DFT results

When YHfZn2 (P4/mmm) is calculated with PBEsol, the conventional cell volume is 77.41 Å³ and the number of atoms in the cell is 4.

We ran revTPSS on PtW2Ta (P4/nmm, no. 129) and found that its conventional cell volume (8 atoms) is 127.7 Å³.

When cubic perovskite lanthanum cobaltite is calculated with r2SCAN, the conventional cell volume is 54.45 Å³ and the number of atoms in the cell is 5.

We ran r2SCAN on W5SiB2 (I4/mcm) and found that its conventional cell volume is 403.2 Å³ and its number of formula units Z is 4.

We ran SevenNet-l3i5 (machine-learned potential) on Cr2WNbN2 (P4/nmm, no. 129) and found that its conventional cell volume is 132.8 Å³ and its number of atoms in the cell is 12.

When HgLa3 (I4/mmm, no. 139) is calculated with LAK, the conventional cell volume (Z = 2) is 276.6 Å³.

We ran r2SCAN+rVV10 on VCuK2Se4 (Fddd, no. 70) and found that its conventional cell volume (64 atoms) is 1720 Å³.

We ran PBEsol on NiPtCoCu (Pmmm, no. 47) and found that its conventional cell volume (4 atoms) is 47.74 Å³.

We ran PET-OMat-S (machine-learned potential) on Ga5AlN6 (Cmmm) and found that its conventional cell volume is 229.3 Å³ and its number of atoms in the cell is 24.

We ran r2SCAN on NiCuKF6 (F-43m, no. 216) and found that its conventional cell volume (36 atoms) is 459.7 Å³.

When Mo2Zr2C3N (R-3m, no. 166) is calculated with PBEsol, the conventional cell volume (hexagonal axes, 24 atoms) is 269.9 Å³.

When Al2MnCaO6 (P212121, no. 19) is calculated with r2SCAN+U, the conventional cell volume is 782.4 Å³ and the number of atoms in the cell is 80.

When CuS (copper monosulfide) (P63mc, no. 186) is calculated with r2SCAN, the conventional cell volume is 68.86 Å³ and the number of atoms in the cell is 4.

We ran r2SCAN on Ba2Cu2HfSe5 (C2/m) and found that its conventional cell volume is 501.2 Å³, its number of formula units Z is 2 and its volume per atom is 25.06 Å³.

When Sc2LaS4I (P4/mmm, no. 123) is calculated with PBEsol, the conventional cell volume (8 atoms) is 238.2 Å³ and the volume per atom is 29.78 Å³.

When NbTiN2 (P4/mmm, no. 123) is calculated with r2SCAN, the conventional cell volume is 40.64 Å³ and the number of atoms in the cell is 4.

When Mo2NbZrSi2 (Pmn21, no. 31) is calculated with r2SCAN+D3(BJ)-ATM, the conventional cell volume (12 atoms) is 192.1 Å³.

We ran PBE on Y2TaNO8 (Cm) and found that its conventional cell volume is 306.6 Å³, its number of formula units Z is 2 and its volume per atom is 12.78 Å³.

When Pt2Sr2Sb3As (Amm2, no. 38) is calculated with r2SCAN, the conventional cell volume is 409.6 Å³ and the number of formula units Z is 2.

We ran SevenNet-l3i5 (machine-learned potential) on HgHfPd (P4/nmm) and found that its conventional cell volume is 120.2 Å³ and its number of atoms in the cell is 6.

We ran LAK on AlScN2 (Cm, no. 8) and found that its conventional cell volume is 243.4 Å³ and its number of formula units Z is 6.

We ran r2SCAN on AlGa3In4As8 (P-4m2, no. 115) and found that its conventional cell volume (16 atoms) is 408.3 Å³ and its volume per atom is 25.52 Å³.

When MoCuAl (I4mm) is calculated with MS1, the conventional cell volume is 82.75 Å³ and the number of formula units Z is 2.

We ran PET-OMat-S (machine-learned potential) on Ag3Cu (I4/mmm) and found that its conventional cell volume (8 atoms) is 131.0 Å³ and its volume per atom is 16.38 Å³.